compound & case & functional & remark & result \\
\hline
amorphous Al3O3N & C on N's site & DFT-HSE06 & this method missed its lab check in oxides; a learned potential made the glass & standard deviation over sites of the vertical level above valence band (charge +2 to +1) 0.67 eV; standard deviation over sites of the vertical level above valence band (charge 0 to -1) 0.37 eV; standard deviation over sites of the vertical level above valence band (charge -1 to 0) 0.35 eV \\
amorphous LaO (atomic ratio La:O = 40:60) & substitutional Ca impurity at the La site & DFT-HSE06 & this method missed its lab check; a learned potential made the glass & standard deviation over sites of the vertical level above valence band (charge 0 to -1) 0.16 eV \\
amorphous AlO (atomic ratio Al:O = 40:60) & substitutional Co impurity at the Al site & DFT-HSE06 & this method missed its lab check; a learned potential made the glass & standard deviation over sites of the vertical level above valence band (charge +1 to 0) 0.35 eV; standard deviation over sites of the vertical level above valence band (charge 0 to -1) 0.27 eV; standard deviation over sites of the vertical level above valence band (charge -1 to 0) 0.19 eV; standard deviation over sites of the vertical level above valence band (charge -2 to -1) 0.30 eV \\
amorphous YO (atomic ratio Y:O = 40:60) & substitutional Pd impurity at the Y site & DFT-HSE06 & this method missed its lab check; a learned potential made the glass; often inside a band & standard deviation over sites of the vertical level above valence band (charge -2 to -3) 0.58 eV \\
amorphous AlHfO (atomic ratio Al:Hf:O = 25:12.5:62.5) & Cl in an interstitial position & DFT-HSE06 & this method missed its lab check; a learned potential made the glass & standard deviation over sites of the vertical level above valence band (charge +1 to 0) 0.41 eV; standard deviation over sites of the vertical level above valence band (charge 0 to -1) 0.72 eV \\
amorphous Ta2O5 & W on Ta's site & DFT-HSE06 & this method missed its lab check; a learned potential made the glass & standard deviation over sites of the vertical level above valence band (charge +1 to 0) 0.27 eV; standard deviation over sites of the vertical level above valence band (charge 0 to +1) 0.23 eV; standard deviation over sites of the vertical level above valence band (charge -1 to 0) 0.36 eV; standard deviation over sites of the vertical level above valence band (charge -2 to -1) 0.21 eV \\
amorphous ZrO (atomic ratio Zr:O = 33.3:66.7) & N in an interstitial position & DFT-HSE06 & this method missed its lab check; a learned potential made the glass; only 2 of 6 sites gave a value & standard deviation over sites of the vertical level above valence band (charge +1 to 0) 0.49 eV \\
amorphous AlMgO (atomic ratio Al:Mg:O = 28.6:14.3:57.1) & substitutional Rh impurity at the Mg site & DFT-HSE06 & this method missed its lab check; a learned potential made the glass & standard deviation over sites of the vertical level above valence band (charge +2 to +1) 0.37 eV; standard deviation over sites of the vertical level above valence band (charge +1 to 0) 0.38 eV; standard deviation over sites of the vertical level above valence band (charge 0 to +1) 0.25 eV; standard deviation over sites of the vertical level above valence band (charge -1 to 0) 0.35 eV \\